Computed values

Task: estimate the r2SCAN+rVV10 result for LiCa3 intermetallic (space group R-3m).
Answer: magnetic moment 0.00 μB per atom

Q: What does r2SCAN give for the nickel gold tin antimonide Ni2AuSn2Sb2 (space group R-3m)?
A: The magnetic moment is 0.00 μB per atom.

Task: estimate the r2SCAN+rVV10 result for MgSb2O6 (space group P-31m).
Answer: magnetic moment 0.00 μB per atom

Q: What does r2SCAN give for Mg3Hg intermetallic (space group I4/mmm)?
A: The magnetic moment is 0.00 μB per atom.

Q: What does r2SCAN give for the strontium niobium oxide SrNb4O6 (space group P4/mmm)?
A: The magnetic moment is 0.00 μB per atom.

Task: estimate the r2SCAN result for K3BP2 (space group C2/c).
Answer: magnetic moment 0.00 μB per atom

Q: What does PBE give for the nickel gold phosphide NiAuP3 (space group C2/m)?
A: The magnetic moment is 0.00 μB per atom.

Q: What does PBE give for Ni6Fe3Se4S4 (space group R3m)?
A: The magnetic moment is 0.24 μB per atom.